DFT results

[HSE] Ti2Ta5Mo (I4/mmm): lowest zone-centre optic mode frequency (negative when imaginary) = -124.3 cm⁻¹
[GGA-PBEsol] WC-type molybdenum phosphide, (11-20) biaxial strain, ε = -1.5%: lowest zone-centre optic mode frequency (negative when imaginary) = 422.8 cm⁻¹
[GAM] B3N2P (I-4m2): lowest zone-centre optic mode frequency (negative when imaginary) = 366.7 cm⁻¹, mean clamped-ion dielectric constant = 7.518, polarization-averaged long-wavelength refractive index = 2.742
[r²SCAN] Cs2BaMnBr6 (P-3m1), in the unit cell of Cs2SrMnBr6: lowest zone-centre optic mode frequency (negative when imaginary) = 18.79 cm⁻¹
[HSE] BaAgSeF (P4/nmm), under uniaxial strain of +2% in the [100] direction: lowest zone-centre optic mode frequency (negative when imaginary) = 47.47 cm⁻¹
[MACE-MPA-0 (machine-learned potential)] SrMoF6 (I4/m), uniaxial [110] strain of +2%, laterally clamped: lowest zone-centre optic mode frequency (negative when imaginary) = 32.36 cm⁻¹
[GGA-PBEsol] Cd2Pb3S3Se2 (Imm2), in the unit cell of Cd2Hg3S3Se2: lowest zone-centre optic mode frequency (negative when imaginary) = -79.34 cm⁻¹
[EAM (force field)] Ta2TiCo9 (P-3m1): lowest zone-centre optic mode frequency (negative when imaginary) = 91.36 cm⁻¹
[GGA-PBEsol] CsSrH2F (P4/mmm), +1% biaxial strain in the (001) plane: lowest zone-centre optic mode frequency (negative when imaginary) = 23.83 cm⁻¹, mean clamped-ion dielectric constant = 3.014, polarization-averaged long-wavelength refractive index = 1.736, optical anisotropy Δn (n_e − n_o) = -0.020
[HSEsol] BaCa4Cd (P4/mmm), +1.5% biaxial strain in the (001) plane: lowest zone-centre optic mode frequency (negative when imaginary) = 41.58 cm⁻¹
[HSE12] Ir4Cu3 (R3): lowest zone-centre optic mode frequency (negative when imaginary) = 104.9 cm⁻¹
[HSE] Sr4N2HI (R-3m): lowest zone-centre optic mode frequency (negative when imaginary) = 40.09 cm⁻¹
[HSE] SrLaAg2Bi2 (P-3m1): lowest zone-centre optic mode frequency (negative when imaginary) = 44.79 cm⁻¹
[GGA-PBEsol] CrB-type YGe, uniaxial [100] strain of -3.6%, laterally clamped: lowest zone-centre optic mode frequency (negative when imaginary) = 113.5 cm⁻¹
[GGA-PBEsol] germanium ditelluride (GeTe2) (Pbcn), under +6.75% shear between [100] and [001]: lowest zone-centre optic mode frequency (negative when imaginary) = 15.38 cm⁻¹
[PET-OMat-S (machine-learned potential)] Sc2Zr2FeRuCo2 (I4mm), (001) biaxial strain, ε = +1.2%: lowest zone-centre optic mode frequency (negative when imaginary) = 110.8 cm⁻¹
[PET-OMat-S (machine-learned potential)] Sc2TiSe4 (Cmmm): lowest zone-centre optic mode frequency (negative when imaginary) = 75.06 cm⁻¹
[GGA-PBEsol] MgY2Ni2 (Immm), at a pressure of 1.5 GPa: lowest zone-centre optic mode frequency (negative when imaginary) = 130.3 cm⁻¹
[r²SCAN] BeZnSe2 (P-4m2): lowest zone-centre optic mode frequency (negative when imaginary) = 104.0 cm⁻¹, mean clamped-ion dielectric constant = 5.971, polarization-averaged long-wavelength refractive index = 2.444, optical anisotropy Δn (n_e − n_o) = 0.022
[BEEF-vdW] In3AlAs2Sb2 (Cmm2), +0.5% uniaxial strain along [010] (remark: doubtful: differences from other cells or methods may come from unequal k-meshes, smearings or other settings): lowest zone-centre optic mode frequency (negative when imaginary) = 41.08 cm⁻¹
[GGA-PBEsol] Sr2Ag (Pnnm): lowest zone-centre optic mode frequency (negative when imaginary) = 39.48 cm⁻¹
[PET-OMAD-S (machine-learned potential)] InSb3P2As2 (Cm), in the unit cell of InGa3P2As2: lowest zone-centre optic mode frequency (negative when imaginary) = 34.82 cm⁻¹
[r²SCAN] MgInAlSe4 (I-4), (110) in-plane biaxial strain of +1.5%, no out-of-plane cell relaxation: lowest zone-centre optic mode frequency (negative when imaginary) = 69.65 cm⁻¹, mean clamped-ion dielectric constant = 5.250, polarization-averaged long-wavelength refractive index = 2.291
[r²SCAN] Sc5InAlN7 (R3m): lowest zone-centre optic mode frequency (negative when imaginary) = 84.77 cm⁻¹, orientation-averaged phonon thermal conductivity at 300 K = 10.76 W/(m K), lattice thermal conductivity perpendicular to the c axis at 300 K = 11.86 W/(m K), c-axis lattice thermal conductivity at 300 K = 8.561 W/(m K), isotopically pure lattice thermal conductivity κ_pure at 300 K, averaged over x, y and z = 10.76 W/(m K)